First-principles data

## Cd2SeS [Pmn2_1]
Stillinger-Weber (force field) results
unit cell volume: 209.8 Å³
number of formula units Z: 2
volume per atom: 26.22 Å³

## AgRu7 [Fm-3m]
vdW-DF results
cell volume V (32 atoms): 475.2 Å³
volume per atom: 14.85 Å³

## Ni2PdSn4 [C2/m]
HISS results
volume of the unit cell: 261.3 Å³
number of atoms in the cell: 14

## VAsP [C2/m]
PBEsol results
cell volume (Z = 4): 175.0 Å³

## La2Ir3CuGa4 [P-4m2]
PBEsol results
unit cell volume: 184.3 Å³
number of formula units Z: 1
volume per atom: 18.43 Å³

## LaAu3S3 [P2/c]
r2SCAN+rVV10 results
unit cell volume: 352.0 Å³
number of formula units Z: 2
volume per atom: 25.14 Å³

## BaZnAsF [P4/nmm]
LDA results
volume of the unit cell: 160.3 Å³
number of atoms in the cell: 8
volume per atom: 20.04 Å³

## yttrium oxytelluride [I4/mmm]
PET-OMat-S (machine-learned potential) results
conventional cell volume: 193.6 Å³
number of atoms in the cell: 10

## C7H6ClNO2 [P-1]
r2SCAN+D3(BJ) results
unit-cell volume (34 atoms): 346.7 Å³
volume per atom: 10.20 Å³

## BaCuSeF [P4/nmm]
HSE06+D3 results
unit cell volume: 156.2 Å³
number of atoms in the cell: 8

## RbNaTe5 [Cm]
r2SCAN+rVV10 results
cell volume V (14 atoms): 509.7 Å³

## baddeleyite titanium(IV) oxide
PBEsol results
volume of the unit cell (Z = 4): 114.7 Å³

## Ti4NiGe3 [I4/mcm]
r2SCAN results
unit cell volume: 481.0 Å³
number of formula units Z: 4

## HfSiO4 [I41/amd]
r2SCAN results
unit cell volume: 258.0 Å³
number of formula units Z: 4
volume per atom: 10.75 Å³

## Sr4Au2O [I4/mmm]
r2SCAN results
unit-cell volume: 401.0 Å³
number of formula units Z: 2

## barium difluoride [P6_3/mmc]
PBEsol results
conventional cell volume (Z = 2): 98.59 Å³

## HfSi3O8 [C222]
PBEsol results
volume of the conventional unit cell: 237.6 Å³
number of formula units Z: 2
volume per atom: 9.899 Å³

## Pb2CdSnTe4 [R3m]
PET-OMat-S (machine-learned potential) results
volume of the conventional unit cell (hexagonal axes, 24 atoms): 796.4 Å³

## MnNi3 [I4/mmm]
PBEsol results
unit cell volume: 172.1 Å³
number of formula units Z: 4

## Pt5Pb [Cmmm]
PBEsol results
unit cell volume (12 atoms): 194.7 Å³

## Ag2MoI4O14 [C2/c]
PBE+D3 results
unit cell volume (84 atoms): 1237 Å³

## Y7InCr8Te8O48 [P-1]
r2SCANh results
unit cell volume: 868.3 Å³
number of atoms in the cell: 72

## Cu3TaS3Te [R3m]
optB88-vdW results
unit cell volume (hexagonal axes): 540.3 Å³
number of formula units Z: 3

## Rb2AgTaS4 [Fddd]
HSE06 results
unit-cell volume: 1996 Å³
number of atoms in the cell: 64